Simulation summary

According to r2SCAN, Sb (Im-3m) has a unit-cell volume of 53.53 Å³, a number of atoms in the cell of 2 and a volume per atom of 26.77 Å³.
According to LDA, FeCuBC (Amm2) (remark: not the ground state; doubtful) has a volume of the unit cell of 62.19 Å³ and a number of formula units Z of 2.
According to r2SCAN, Co4Sn3Zr3 (Imm2, orthorhombic) has a unit-cell volume (Z = 2) of 352.2 Å³ and a volume per atom of 17.61 Å³.
According to PBEsol+D3(BJ), α-cristobalite-like CO2 (P41212) has a cell volume V of 89.20 Å³ and a number of formula units Z of 4.